Simulation summary

Task: estimate the DFT-r2SCAN result for CsNO3 in Pmmn (+1% biaxial strain in the (100) plane).
Answer: distance from N to its farthest first-shell neighbor 1.257 Å and perpendicular strain ε⊥ along the (100) normal -0.694 %